compound & symmetry & method & result \\
\hline
WTiPt₂ & Cmmm & DFT-PBEsol & volume of the unit cell 119.5 Å³; number of atoms in the cell 8 \\
rock-salt stannous sulfide & Fm-3m & DFT-r2SCAN & cell volume V 194.5 Å³; number of atoms in the cell 8; volume per atom 24.32 Å³ \\
K₅LiSbAs & R3m & DFT-PBEsol & unit cell volume (hexagonal axes) 826.4 Å³; number of formula units Z 3 \\
In₄Pb & C2/m & DFT-HSE06 & unit cell volume (Z = 2) 277.1 Å³ \\
TlMnCl4 & R-3 & DFT-r2SCAN & unit-cell volume (hexagonal axes) 1459 Å³; number of formula units Z 9 \\
Y₁₆Si₃₁P & Fmm2 & DFT-PBEsol & unit cell volume 3598 Å³; number of atoms in the cell 192 \\
Cd₅Se₂Te₃ & I-4m2 & DFT (LDA) & volume of the unit cell 621.3 Å³; number of formula units Z 2 \\
CoMn₂Ti₂S₈ & C2/m & DFT-r2SCAN & conventional cell volume 457.1 Å³; number of formula units Z 2; volume per atom 17.58 Å³ \\
AgAu₄Ge & Amm2 & DFT-r2SCAN & conventional cell volume (Z = 2) 211.7 Å³ \\
Hf₂TiSiO₈ & P2/m & MS-B86bl & unit-cell volume (Z = 1) 131.4 Å³ \\
LaZrSb & P4/nmm & r²SCAN+rVV10 & volume of the unit cell 168.5 Å³; number of atoms in the cell 6 \\
RbK₂Na₂As₄ & C2/m & r²SCAN+rVV10 & conventional cell volume (18 atoms) 536.9 Å³; volume per atom 29.83 Å³ \\